Computed values

Q: What does r²SCAN give for a silver-for-mercury substitution (AgHg) (site 1 of 3) in wattersite CrHg5O6 (on 1 of 10 sublattice sites)?
A: The net μ_spin per cell is 0.999 μ_B and the maximum spin magnetic moment on a single atom is 0.423 μ_B.

Task: estimate the GGA-PBEsol result for a lithium-for-tin substitution (LiSn) in K2NiF4-type dibarium stannate (on 1 of 5 sublattice sites).
Answer: net μ_spin per cell 3 μ_B and maximum spin magnetic moment on a single atom 0.515 μ_B

Task: estimate the GGA-PBEsol result for a gallium-for-boron substitution (GaB) (7-fold site) in FeB4 (iron tetraboride) (P63/mmc) (on 1 of 32 sublattice sites) (remark: doubtful).
Answer: net μ_spin per cell 3.928 μ_B and maximum spin magnetic moment on a single atom 0.981 μ_B

Task: estimate the vdW-DF-cx result for a sulfur-for-chlorine substitution (SCl) (3-fold site) in alpha-Y2NCl3 (on 1 of 12 sublattice sites).
Answer: net μ_spin per cell 1 μ_B and maximum spin magnetic moment on a single atom 0.457 μ_B

Q: What does GGA-PBEsol give for an antimony-for-selenium substitution (SbSe) in ordered PbSe0.5Te0.5 (R3m) (on 1 of 7 sublattice sites) (remark: doubtful)?
A: The net μ_spin per cell is 0.238 μ_B and the maximum spin magnetic moment on a single atom is 0.028 μ_B.

Q: What does r²SCAN give for a bismuth-for-beryllium substitution (BiBe) in zinc-blende beryllium monosulfide (F-43m) (12.5% Bi-doped) (remark: doubtful)?
A: The net μ_spin per cell is 0.376 μ_B and the maximum spin magnetic moment on a single atom is 0.090 μ_B.

Q: What does OFR2 give for a neutral In vacancy in InGaB2N4 (I-42m) (32-atom cell)?
A: The net μ_spin per cell is 2.983 μ_B and the maximum spin magnetic moment on a single atom is 0.473 μ_B.

Q: What does mTASK give for a neutral nitrogen self-interstitial (N_{i}) in ordered Sc0.625In0.375N (Fmm2) (calculated in a cell of 48 atoms)?
A: The net μ_spin per cell is 1 μ_B and the maximum spin magnetic moment on a single atom is 0.311 μ_B.

Q: What does r²SCAN give for a neutral oxygen self-interstitial (O_{i}) in MnVP2O8F2 (P-1) (calculated in a cell of 28 atoms)?
A: The net μ_spin per cell is 8 μ_B and the maximum spin magnetic moment on a single atom is 3.433 μ_B.

Task: estimate the r²SCAN result for neutral hydrogen in an interstitial position (H_{i}) in YLuTa2O8 (C2) (calculated in a cell of 24 atoms).
Answer: net μ_spin per cell 1 μ_B and maximum spin magnetic moment on a single atom 0.466 μ_B

Task: estimate the r2SCAN+D3(BJ) result for a boron-for-carbon substitution (BC) in BaZnCO3F2 (P63/m) (25% B-doped).
Answer: net μ_spin per cell 1 μ_B and maximum spin magnetic moment on a single atom 0.202 μ_B

Q: What does LDA give for a neutral Ti-on-Zn antisite in HfTiZn2 (P4/mmm) (32-atom cell) (remark: doubtful: the moment doesn't fit the electron count, so bands are partly filled on this k-mesh)?
A: The net μ_spin per cell is 1.456 μ_B and the maximum spin magnetic moment on a single atom is 0.869 μ_B.

Q: What does HSE give for neutral lithium in an interstitial position (Li_{i}) in PbGe2Br6 (R-3m) (calculated in a cell of 36 atoms) (remark: doubtful)?
A: The net μ_spin per cell is 0.500 μ_B and the maximum spin magnetic moment on a single atom is 0.051 μ_B.

Task: estimate the GGA-PBEsol result for a neutral Gd interstitial in CsGdS2 (R-3m) (28-atom cell) (remark: doubtful).
Answer: net μ_spin per cell 56.07 μ_B and maximum spin magnetic moment on a single atom 6.897 μ_B

Q: What does r²SCAN give for an iron-for-molybdenum substitution (FeMo) (site 1 of 3) in WMo3S6Te2 (P3m1) (on 1 of 9 sublattice sites)?
A: The net μ_spin per cell is 2 μ_B and the maximum spin magnetic moment on a single atom is 1.812 μ_B.

Q: What does GGA-PBEsol give for a neutral As-on-In antisite (site 4 of 4) in In6PAs5 (R3) (48-atom cell) (remark: doubtful)?
A: The net μ_spin per cell is 0.244 μ_B and the maximum spin magnetic moment on a single atom is 0.025 μ_B.